Simulation summary

RhIr2Zn3Ga3 (space group P-62m) / r²SCAN / states at Fermi level with spin-orbit coupling 0.38 per eV per atom
NaCl-type PuAs / r²SCAN+rVV10 / states at Fermi level with spin-orbit coupling 0.21 per eV per atom
RhPt4Cu4 (space group I4/mmm) / r²SCAN / states at Fermi level with spin-orbit coupling 0.75 per eV per atom / cohesive energy with spin-orbit coupling 4.67 eV/atom
La2PtCuSn4 (space group Amm2) / r²SCAN / states at Fermi level with spin-orbit coupling 0.30 per eV per atom
Ga3Sn (space group Fm-3m) / r²SCAN / states at Fermi level with spin-orbit coupling 0.46 per eV per atom
HfCr5P3 (space group P21/m) / r²SCAN / states at Fermi level with spin-orbit coupling 0.60 per eV per atom / cohesive energy with spin-orbit coupling 4.30 eV/atom
HgSn3SbP (space group P21/m) / r²SCAN+rVV10 / states at Fermi level with spin-orbit coupling 0.32 per eV per atom
Y5Bi2 (space group C2/c) / r²SCAN+rVV10 / states at Fermi level with spin-orbit coupling 0.52 per eV per atom
Y2PtAg (space group Pmc21) / r²SCAN / states at Fermi level with spin-orbit coupling 0.59 per eV per atom
Sb8S9 (space group R-3m) / r²SCAN+rVV10 / states at Fermi level with spin-orbit coupling 0.04 per eV per atom
AuSnIrS3 (space group Cmcm) / r²SCAN / states at Fermi level with spin-orbit coupling 0.30 per eV per atom
MnNbTe5 (space group P21/m) / r²SCAN+rVV10 / states at Fermi level with spin-orbit coupling 0.31 per eV per atom